First-principles data

We ran WC on Sc2InGaO6 in R-3 (remark: doubtful) and found that its harmonic mean of the directional hole effective masses is 2.501 m0. We ran DFT-PBEsol on CsAcS2 in R3m (remark: doubtful) and found that its harmonic mean of the directional hole effective masses is 1.946 m0. We ran SCAN+rVV10 on rhombohedral PbCd₃Te₄ in R3m and found that its harmonic mean of the directional hole effective masses is 0.576 m0. When tetragonal Ag₂BiGaS₄ in I-42m is calculated with MVS, the harmonic mean of the directional hole effective masses is 0.637 m0. We ran GLLB-SC on hexagonal SrCaNI in P-6m2 (remark: doubtful) and found that its harmonic mean of the directional hole effective masses is 6.388 m0. We ran DFT-r2SCAN on Sr2CdPAs in P21/m and found that its harmonic mean of the directional hole effective masses is 0.256 m0. When orthorhombic Ca₂LaAgSe₄ in Cmmm is calculated with DFT-r2SCAN (remark: doubtful), the harmonic mean of the directional hole effective masses is 0.569 m0. When cubic Li₄AuCl₃ in Pm-3m is calculated with DFT-r2SCAN, the harmonic mean of the directional hole effective masses is 0.881 m0. We ran DFT-r2SCAN on rhombohedral LaTlSe₂ in R-3m and found that its harmonic mean of the directional hole effective masses is 0.361 m0, its Hill-averaged shear modulus GH is 20.47 GPa, its Young's modulus E in the Hill approximation is 52.12 GPa, its c11 is 70.00 GPa and its c12 is 22.79 GPa. We ran r2SCAN+D3(BJ) on tetragonal Cs₂O₈IBr in I-4m2 (remark: doubtful) and found that its harmonic mean of the directional hole effective masses is 4.721 m0. We ran DFT-PBEsol on monoclinic Na₄NiPtSe₄ in Cm and found that its harmonic mean of the directional hole effective masses is 1.874 m0, its Hill-averaged shear modulus GH is 14.32 GPa, its Young's modulus E in the Hill approximation is 37.98 GPa, its highest Gamma-point phonon wavenumber of the calculated cell is 273.6 cm⁻¹, its mixing energy relative to Na₂PtSe₂ and Na₂NiSe₂ in the Cmc21 structure is 6.427 meV per atom and its Poisson's ratio (Voigt–Reuss–Hill average) is 0.326. When trigonal RbLiCdS₂ in P3m1 is calculated with DFT (LDA), the harmonic mean of the directional hole effective masses is 0.586 m0. When monoclinic Cu₂InAlO₄ in P2/m ((100) biaxial strain, ε∥ = +1%, ε⊥ = 0) is calculated with r2SCAN+D4 (remark: doubtful), the harmonic mean of the directional hole effective masses is 1.212 m0. When Cu3AuI4 in P-43m is calculated with DFT-PBEsol, the harmonic mean of the directional hole effective masses is 0.283 m0, the Hill-averaged shear modulus GH is 12.78 GPa, the Young's modulus E in the Hill approximation is 35.21 GPa, the highest Gamma-point phonon wavenumber of the calculated cell is 150.6 cm⁻¹, the mixing energy relative to CuI and AuI in the F-43m structure is 6.742 meV per atom and the Poisson's ratio (Voigt–Reuss–Hill average) is 0.378. When triclinic Si₂₀H₄₆N₂O₂Zn₂ in P-1 is calculated with r2SCAN+D3(BJ) (remark: doubtful), the harmonic mean of the directional hole effective masses is 1.592 m0. We ran DFT-PBEsol on cubic Li₈PoTe₃ in Pm-3m and found that its harmonic mean of the directional hole effective masses is 0.418 m0, its Hill-averaged shear modulus GH is 17.97 GPa, its Young's modulus E in the Hill approximation is 43.94 GPa, its highest Gamma-point phonon wavenumber of the calculated cell is 394.9 cm⁻¹, its mixing energy relative to Li₂Po and Li₂Te in the Fm-3m structure is 1.637 meV per atom and its Poisson's ratio (Voigt–Reuss–Hill average) is 0.222. We ran mTASK on trigonal KNiO₆I in P312 (uniaxially strained by +2.4% along [0001]) (remark: doubtful) and found that its harmonic mean of the directional hole effective masses is 4.683 m0. When InAsS3 in Cmc21 is calculated with TASK, the harmonic mean of the directional hole effective masses is 0.703 m0. When orthorhombic ScBr₂I in Cmcm is calculated with OFR2 (remark: doubtful), the harmonic mean of the directional hole effective masses is 0.574 m0. When CdInGaSe2Te2 in C2 is calculated with DFT-PBEsol, the harmonic mean of the directional hole effective masses is 0.197 m0, the Hill-averaged shear modulus GH is 15.73 GPa, the Young's modulus E in the Hill approximation is 40.24 GPa, the highest Gamma-point phonon wavenumber of the calculated cell is 235.2 cm⁻¹, the mixing energy relative to CdGa₂Se₂Te₂ and CdIn₂Se₂Te₂ in the C2 structure is 1.041 meV per atom and the Poisson's ratio (Voigt–Reuss–Hill average) is 0.279. When monoclinic NbVO₅ in Cc is calculated with LAK, the harmonic mean of the directional hole effective masses is 2.635 m0. When YInAl2N4 in I-4 is calculated with DFT (LDA) (remark: doubtful), the harmonic mean of the directional hole effective masses is 1.351 m0. We ran r2SCAN+SOC on rhombohedral Al₅P₃AsSb in R3m (remark: doubtful: the gap is so narrow that the bands may be inverted) and found that its harmonic mean of the directional hole effective masses is 0.275 m0. We ran DFT-HSE06 on 1:2 ordered perovskite Ba₃MgTa₂O₉ (6 GPa) (remark: doubtful) and found that its harmonic mean of the directional hole effective masses is 1.210 m0. When rhombohedral LiMgP in R-3m is calculated with PBEsol+D3(BJ) (remark: doubtful: the result may have an error that comes from the set-up or the analysis), the harmonic mean of the directional hole effective masses is 0.512 m0. When rhombohedral TlPbTeCl in R3m is calculated with DFT-PBEsol, the harmonic mean of the directional hole effective masses is 0.258 m0, the Hill-averaged shear modulus GH is 10.43 GPa, the Young's modulus E in the Hill approximation is 27.94 GPa, the c11 is 42.51 GPa and the c12 is 22.29 GPa. When trigonal MgSc₂SnO₆ in P-3m1 is calculated with r2SCAN+D3(BJ) (remark: doubtful), the harmonic mean of the directional hole effective masses is 1.897 m0. When CaO2 in Pna21 is calculated with DFT-PBEsol (remark: doubtful), the harmonic mean of the directional hole effective masses is 3.523 m0. When monoclinic MgZnSi₂P₄ in Cm is calculated with vdW-DF2 (remark: doubtful), the harmonic mean of the directional hole effective masses is 0.294 m0. We ran DFT (LDA) on tetragonal Li₂HgI₄ in P-42m and found that its harmonic mean of the directional hole effective masses is 0.503 m0, its Hill-averaged shear modulus GH is 6.13 GPa, its Young's modulus E in the Hill approximation is 16.43 GPa, its c11 is 21.23 GPa and its c12 is 13.58 GPa. When RuBiSe in P21/c is calculated with DFT-PBEsol, the harmonic mean of the directional hole effective masses is 0.537 m0, the Hill-averaged shear modulus GH is 73.10 GPa, the Young's modulus E in the Hill approximation is 183.2 GPa, the Poisson's ratio (Voigt–Reuss–Hill average) is 0.253 and the polycrystalline longitudinal sound velocity is 4.612 km s⁻¹. When tetragonal CuIn₃P₂S₂ in P-4m2 is calculated with DFT-r2SCAN (remark: doubtful: the gap is so narrow that the bands may be inverted), the harmonic mean of the directional hole effective masses is 0.236 m0.